First-principles data

1. FePt₅ in Cmmm, no. 65: r2SCAN, quasi-harmonic to first order α_V/3 at 300 K (r2SCAN) 9.5 ppm/°C, r²SCAN mean coefficient of linear thermal expansion (CLTE) between 300 and 1000 K 9.8 ppm/°C, r2SCAN Grüneisen parameter γ at 300 K 2.61, r2SCAN thermal pressure coefficient at 300 K 7.13 MPa/K
2. GdNiAl₂ in Cmcm, no. 63: r2SCAN, quasi-harmonic to first order α_V/3 at 300 K (r2SCAN) 9.42 ppm/°C, r²SCAN mean coefficient of linear thermal expansion (CLTE) between 300 and 1000 K 9.9 ppm/°C, r2SCAN Grüneisen parameter γ at 300 K 1.17, r2SCAN thermal pressure coefficient at 300 K 2.48 MPa/K
3. La₂Ga₂Ge₃ in C2/m, no. 12: r2SCAN, quasi-harmonic to first order α_V/3 at 300 K (r2SCAN) 13.1 ppm/°C, r²SCAN mean coefficient of linear thermal expansion (CLTE) between 300 and 1000 K 13.5 ppm/°C, r2SCAN Grüneisen parameter γ at 300 K 1.53, r2SCAN thermal pressure coefficient at 300 K 2.59 MPa/K
4. Mg₂GeSiP₄ in I-4, no. 82: r2SCAN, quasi-harmonic to first order α_V/3 at 300 K (r2SCAN) 4.3 ppm/°C, r²SCAN mean coefficient of linear thermal expansion (CLTE) between 300 and 1000 K 5.3 ppm/°C, r2SCAN Grüneisen parameter γ at 300 K 0.57, r2SCAN thermal pressure coefficient at 300 K 0.93 MPa/K, coefficient of thermal expansion α_a in the a direction at 300 K calculated with r2SCAN 7.8 ppm/°C, coefficient of thermal expansion α_b in the b direction at 300 K calculated with r2SCAN 7.8 ppm/°C
5. wurtzite-stannite Cu₂MgSiSe₄: r2SCAN, quasi-harmonic to first order α_V/3 at 300 K (r2SCAN) 9.9 ppm/°C, r²SCAN mean coefficient of linear thermal expansion (CLTE) between 300 and 1000 K 10.6 ppm/°C, r2SCAN Grüneisen parameter γ at 300 K 1.10, r2SCAN thermal pressure coefficient at 300 K 1.90 MPa/K, coefficient of thermal expansion α_a in the a direction at 300 K calculated with r2SCAN 9.4 ppm/°C, coefficient of thermal expansion α_b in the b direction at 300 K calculated with r2SCAN 12.5 ppm/°C
6. SrRh₆B₄ in P6/mmm, no. 191: r2SCAN, quasi-harmonic to first order α_V/3 at 300 K (r2SCAN) 7.8 ppm/°C, r²SCAN mean coefficient of linear thermal expansion (CLTE) between 300 and 1000 K 9.0 ppm/°C, r2SCAN Grüneisen parameter γ at 300 K 1.75, r2SCAN thermal pressure coefficient at 300 K 4.36 MPa/K